We ran r²SCAN+rVV10 on Fm-3m BaF2(110) on monolayer MoTe2 (remark: an idealized interface; this method failed its lab check) and found that its clamped-ion inverse interface capacitance is 10.0 m²/F and its clamped-ion EOT penalty is 3.5 Å.